{"formula": "Be₄Si₃CN₈", "sg": "C2, no. 5", "xc": "PET-OMAD-S+D3(BJ) (machine-learned potential)", "unit cell volume [Å³]": 245.3, "number of atoms in the cell": 32}
{"formula": "Hf₃SnO₈", "sg": "P3̄m1, no. 164", "xc": "PBE+D3(BJ)", "cell volume V (12 atoms) [Å³]": 166.4, "volume per atom [Å³]": 13.86}
{"formula": "W₄C₂SiGe", "sg": "P6̄m2, no. 187", "xc": "TM", "unit-cell volume (8 atoms) [Å³]": 103.5, "volume per atom [Å³]": 12.94}
{"formula": "monoclinic perovskite BiMnO₃", "sg": "C2/c, no. 15", "xc": "DFT (PBE)", "cell volume [Å³]": 500.0, "number of formula units Z": 8}
{"formula": "MnCo₃", "sg": "R3̄m, no. 166", "xc": "DFT (PBEsol)", "unit-cell volume (hexagonal axes) [Å³]": 130.8, "number of formula units Z": 3}
{"formula": "Na₄ZnTe₂Cl₂", "sg": "I4/mmm, no. 139", "xc": "SevenNet-l3i5 (machine-learned potential)", "unit cell volume (Z = 2) [Å³]": 498.6}
{"formula": "LaMnCo₂", "sg": "R3̄m, no. 166", "xc": "optPBE-vdW", "unit cell volume (hexagonal axes) [Å³]": 214.4, "number of atoms in the cell": 12}
{"formula": "FeB-type HfSi", "sg": "Pnma", "xc": "DFT (PBEsol)", "unit cell volume [Å³]": 133.7, "number of atoms in the cell": 8}
{"formula": "Ti15TaS32", "sg": "R-3m", "xc": "r²SCANh", "volume of the unit cell (hexagonal axes) [Å³]": 2832, "number of formula units Z": 3}
{"formula": "Mn₂Al₂PbSn", "sg": "P4mm, no. 99", "xc": "DFT-LDA", "unit cell volume [Å³]": 100.9, "number of formula units Z": 1}
{"formula": "La₂O₃", "sg": "Pnma, no. 62", "xc": "PET-OMat-S+D3(BJ) (machine-learned potential)", "cell volume V [Å³]": 312.8, "number of atoms in the cell": 20, "volume per atom [Å³]": 15.64}
{"formula": "infinite-layer CaCoO₂", "sg": "P4/mmm, no. 123", "xc": "DFT (PBEsol)", "unit cell volume (Z = 1) [Å³]": 44.58, "volume per atom [Å³]": 11.14}
{"formula": "stannite Cu₂CoSnS₄", "xc": "OFR2", "unit cell volume [Å³]": 303.5, "number of formula units Z": 2}
{"formula": "AlGa₅As₆", "sg": "P31m, no. 157", "xc": "DFT (PBEsol)", "volume of the unit cell (12 atoms) [Å³]": 272.7, "volume per atom [Å³]": 22.72}
{"formula": "B₄O₅S", "sg": "P1, no. 1", "xc": "r²SCAN+rVV10", "conventional cell volume [Å³]": 126.8, "number of formula units Z": 1}
{"formula": "W₂Cr", "sg": "P3̄m1, no. 164", "xc": "MACE-MPA-0 (machine-learned potential)", "cell volume [Å³]": 45.22, "number of atoms in the cell": 3}